First-principles data

IrPt10Rh [C2/m, #12] was studied in r2SCAN, where its unit cell volume (24 atoms) equals 361.6 Å³ and its volume per atom equals 15.07 Å³.
Within GFN1-xTB (tight binding), NaAg3I4 [P-43m] is found to have a unit cell volume (8 atoms) of 295.4 Å³.